Computed values

r2SCAN run on rhombohedral Mg2 Ti3 [R-3m], -2.4% biaxial strain in the (0001) plane finished: V/N = 18.3 Å^3/atom
r2SCAN+rVV10 with HSE06 band edges run on 2H-molybdenum sulfide selenide [P63mc], S self-interstitial, in the growth that favours it most (remark: further charges may be stable) finished: formation energy with the Fermi level at midgap = 3.45 eV
r2SCAN+rVV10 run on triclinic C16H20Gd2O20S2 [P-1] finished: net spin moment = 0.12 μB per atom
r2SCAN run on tetragonal Ca1 Cu1 F6 Pd1 [P42nm] finished: closest Cu–F contact distance = 1.92 Å, closest Pd–F contact distance = 2.13 Å, closest Ca–F contact distance = 2.20 Å
r2SCAN+rVV10 and r2SCAN run on trigonal ordered WTe0.5Se1.5 [P3m1] finished: maximum thickness-shear-mode (TSM) coupling coefficient k² = 0.3 %, maximum e31,f of a clamped film = 0.04 C/m², maximum piezoelectric energy-harvesting figure of merit (FOM) = 0.01 GPa
r2SCAN run on orthorhombic Mn2 Ru1 Si3 Ti3 [Amm2] finished: crystal binding energy relative to isolated atoms = 5.25 eV per atom, density = 6.13 g/cc
r2SCAN run on monoclinic Al2 Au4 Mg3 [C2/m] finished: spectral extent of optical hyperbolicity = 0.00 eV, ⟨ε2^inter⟩ (800–2500 nm) = 44
r2SCAN run on tetragonal As1 Cu1 Ge1 Hf1 [P4/nmm] finished: density = 9.89 g/cc, energy relative to competing phases = 19 meV atom⁻¹, crystal binding energy relative to isolated atoms = 4.81 eV per atom, density of states at the Fermi level = 0.13 per eV per atom
r2SCAN+D3(BJ)-ATM run on cubic Br1 Ca2 F3 [Pn-3m] finished: heat of formation = -3.42 eV per atom
r2SCAN with HSE06 band edges run on Hf2N2S [P-3m1], interstitial N finished: E(+1/0) - E_VBM = 0.17 eV, E_CBM - E(+1/0) = 1.59 eV, E(0/-1) - E_VBM = 0.37 eV, E_CBM - E(0/-1) = 1.40 eV, E(-1/-3) - E_VBM = 1.66 eV, E_CBM - E(-1/-3) = 0.11 eV
r2SCAN+rVV10 run on rhombohedral N4 Sc5 [R-3m] finished: V/N = 12.8 Å^3/atom
HSE06 run on orthorhombic H1 I1 Li2 O1 [Pnma], F substitutional on O finished: E(+1/-1) - E_VBM = 2.87 eV, E_CBM - E(+1/-1) = 2.58 eV